DFT results

ZrMnCo2Ir2Al2 (P-4m2) by r2SCAN -> principal component of the electric field gradient at the zirconium site 0.76 ×10²¹ V/m², Zr-site field-gradient asymmetry parameter 0.00, magnitude of the Zr quadrupole coupling constant 3.22 MHz, highest pure quadrupole resonance frequency of zirconium 0.966 MHz, Mn-site field-gradient asymmetry parameter 0.00
C₁₂H₂₀ClN₅ (P1̄, no. 2) by r2SCAN+rVV10 -> principal component of the electric field gradient at the chlorine site 32.8 ×10²¹ V/m², Cl-site field-gradient asymmetry parameter 0.21, magnitude of the Cl quadrupole coupling constant 64.8 MHz, highest pure quadrupole resonance frequency of chlorine 32.6 MHz
RbKPbS₂ (C2/m, no. 12) by r2SCAN+rVV10 -> principal component of the electric field gradient at the rubidium site -6.64 ×10²¹ V/m², Rb-site field-gradient asymmetry parameter 0.18, magnitude of the Rb quadrupole coupling constant 21.4 MHz, highest pure quadrupole resonance frequency of rubidium 10.8 MHz, principal component of the electric field gradient at the potassium site -1.24 ×10²¹ V/m², K-site field-gradient asymmetry parameter 0.20
NiAgZn6 (P4/mmm) by r2SCAN -> principal component of the electric field gradient at the nickel site -0.21 ×10²¹ V/m², Ni-site field-gradient asymmetry parameter 0.00, magnitude of the Ni quadrupole coupling constant 0.840 MHz, highest pure quadrupole resonance frequency of nickel 0.420 MHz, principal component of the electric field gradient at the silver site 0.79 ×10²¹ V/m², Ag-site field-gradient asymmetry parameter 0.00
Sc₄Ga₅Si₂ (P2/m, no. 10) by r2SCAN -> principal component of the electric field gradient at the silicon site -2.10 ×10²¹ V/m², Si-site field-gradient asymmetry parameter 0.52
La₂Mg₄NiRh (Amm2, no. 38) by r2SCAN -> principal component of the electric field gradient at the nickel site 6.30 ×10²¹ V/m², Ni-site field-gradient asymmetry parameter 0.32, magnitude of the Ni quadrupole coupling constant 24.7 MHz, highest pure quadrupole resonance frequency of nickel 12.5 MHz, principal component of the electric field gradient at the rhodium site 13.0 ×10²¹ V/m², Rh-site field-gradient asymmetry parameter 0.66
Y₄Pd₂O (I4/mmm, no. 139) by r2SCAN -> principal component of the electric field gradient at the oxygen site 2.71 ×10²¹ V/m², O-site field-gradient asymmetry parameter 0.00, magnitude of the O quadrupole coupling constant 1.68 MHz, highest pure quadrupole resonance frequency of oxygen 0.503 MHz
AgPt₂Se₄ (Fd3̄m, no. 227) by r2SCAN -> principal component of the electric field gradient at the silver site 0.00 ×10²¹ V/m², principal component of the electric field gradient at the selenium site -5.72 ×10²¹ V/m², Se-site field-gradient asymmetry parameter 0.00
Y2ScGaN (P4/mmm) by r2SCAN -> principal component of the electric field gradient at the gallium site -2.96 ×10²¹ V/m², Ga-site field-gradient asymmetry parameter 0.00, magnitude of the Ga quadrupole coupling constant 12.2 MHz, highest pure quadrupole resonance frequency of gallium 6.12 MHz, principal component of the electric field gradient at the nitrogen site 0.09 ×10²¹ V/m², N-site field-gradient asymmetry parameter 0.00
Ba₂Pt₄In₃Sn (P4̄m2, no. 115) by r2SCAN -> principal component of the electric field gradient at the barium site 0.76 ×10²¹ V/m², magnitude of the Ba quadrupole coupling constant 4.31 MHz, highest pure quadrupole resonance frequency of barium 2.17 MHz, principal component of the electric field gradient at the tin site -4.04 ×10²¹ V/m², Sn-site field-gradient asymmetry parameter 0.00
NaAgRuBr₆ (P3̄1c, no. 163) by r2SCAN+rVV10 -> principal component of the electric field gradient at the ruthenium site 18.0 ×10²¹ V/m², Ru-site field-gradient asymmetry parameter 0.08, magnitude of the Ru quadrupole coupling constant 200 MHz, highest pure quadrupole resonance frequency of ruthenium 59.8 MHz, principal component of the electric field gradient at the bromine site 38.6 ×10²¹ V/m², Br-site field-gradient asymmetry parameter 0.43
SrLaFeO₄ (I4mm, no. 107) by r2SCAN+U -> principal component of the electric field gradient at the strontium site -5.77 ×10²¹ V/m², Sr-site field-gradient asymmetry parameter 0.00, magnitude of the Sr quadrupole coupling constant 42.6 MHz, highest pure quadrupole resonance frequency of strontium 7.10 MHz, principal component of the electric field gradient at the lanthanum site -12.9 ×10²¹ V/m², La-site field-gradient asymmetry parameter 0.00